DFT results

r²SCAN+U run on β-CuNa2O7P2 finished: spin-spiral energy gain over the lowest collinear state = 0.0 meV per magnetic atom, canting angle from collinear alignment of the spin spiral's closest spins that rotate relative to each other = 0.00 degrees, spin-spiral rotation angle per unit length = 0 ° per nm
r²SCAN+U run on hexagonal FeInO3 finished: spin-spiral energy gain over the lowest collinear state = 12.1 meV per magnetic atom, spin-spiral rotation angle per unit length = 718 ° per nm, spin-spiral wavelength λ = 5 Å, canting angle from collinear alignment of the spin spiral's closest spins that rotate relative to each other = 60 degrees